Calculations on SnGe₂SiO₈ [P2/m, monoclinic] with vdW-DF3-opt1 yield a unit cell volume of 116.7 Å³ and a number of formula units Z of 1.

Calculations on URh₂Si₂ [I4/mmm, tetragonal] with PET-OMat-S (machine-learned potential) yield a unit cell volume of 163.1 Å³ and a number of formula units Z of 2.

Calculations on CsPbF3 [R3c] with r2SCAN meta-GGA yield a unit cell volume (hexagonal axes, Z = 6) of 662.1 Å³.

Calculations on CsNi₂As₂ [I4/mmm, tetragonal] with r2SCAN meta-GGA yield a unit cell volume of 229.2 Å³, a number of atoms in the cell of 10 and a volume per atom of 22.92 Å³.

With r2SCAN+rVV10, we obtain for Bi₂HgO₂Br₂ [I4/mmm, tetragonal] a unit cell volume of 323.5 Å³ and a number of atoms in the cell of 14.

Calculations on ordered Sn₀.₆₂₅Si₀.₃₇₅ [Cm, monoclinic] with DFT-LDA yield a unit cell volume (16 atoms) of 439.9 Å³ and a volume per atom of 27.49 Å³.

With r2SCAN+rVV10, we obtain for Ba₂SrSbN [Cmcm, orthorhombic] a unit cell volume (Z = 4) of 623.8 Å³ and a volume per atom of 31.19 Å³.

With r2SCAN meta-GGA, we obtain for YMg₂Ga₄ [C2/c, monoclinic] a unit cell volume (Z = 4) of 559.2 Å³.

Calculations on Sr₂AgO₃ [Immm, orthorhombic] with r2SCAN meta-GGA yield a unit cell volume (12 atoms) of 187.9 Å³.

Calculations on livingstonite (HgSb₄S₈) with r2SCAN meta-GGA yield a unit cell volume of 2643 Å³ and a number of formula units Z of 8.

With r2SCAN meta-GGA, we obtain for Y₃PtAl₃Sn₂ [P6̄2m, hexagonal] a unit cell volume of 197.4 Å³ and a number of atoms in the cell of 9.

With PET-OMat-S (machine-learned potential), we obtain for HfNb2Rh6Zn3 [Immm] a unit cell volume (24 atoms) of 365.0 Å³ and a volume per atom of 15.21 Å³.

With GGA-PBE, we obtain for AgReO4 [I41/a] a unit cell volume (24 atoms) of 359.4 Å³.

Calculations on Ti₃FeNi₂ [P4/mmm, tetragonal] with r2SCAN meta-GGA yield a unit cell volume (6 atoms) of 79.92 Å³.

With GGA-PBEsol, we obtain for Sn₃Cd₄S₃Se₄ [R3m, rhombohedral] a unit cell volume (hexagonal axes, 42 atoms) of 960.6 Å³ and a volume per atom of 22.87 Å³.

With r2SCAN meta-GGA, we obtain for FeNi5Sb [P4/mmm] a unit cell volume of 90.09 Å³, a number of formula units Z of 1 and a volume per atom of 12.87 Å³.

Calculations on Pt₁₇MoO₃₆ [P3̄m1, trigonal] with optB86b-vdW yield a unit cell volume of 638.8 Å³ and a number of formula units Z of 1.

With r2SCAN meta-GGA, we obtain for Sc₄RhIn₁₂ [Im3̄m, cubic] a unit cell volume (Z = 2) of 767.0 Å³ and a volume per atom of 22.56 Å³.

With SevenNet-0 (machine-learned potential), we obtain for K₃La₃S₃Te₂Se [Cm, monoclinic] a unit cell volume of 800.1 Å³ and a number of atoms in the cell of 24.

Calculations on KGeH [P21/m] with r2SCAN+rVV10 yield a unit cell volume of 133.0 Å³, a number of atoms in the cell of 6 and a volume per atom of 22.17 Å³.

Calculations on NaGa2PTe2 [Amm2] with HSEsol yield a unit cell volume (12 atoms) of 317.9 Å³.

With GGA-PBEsol, we obtain for AgCuSnTe3 [P21/m] a unit cell volume (Z = 2) of 304.1 Å³ and a volume per atom of 25.35 Å³.

With GGA-PBEsol, we obtain for MnCu₄Al₅ [P4/mmm, tetragonal] a unit cell volume (10 atoms) of 127.4 Å³.

Calculations on RhCo₂Ir₉ [P4/mmm, tetragonal] with r2SCAN meta-GGA yield a unit cell volume (Z = 1) of 163.6 Å³.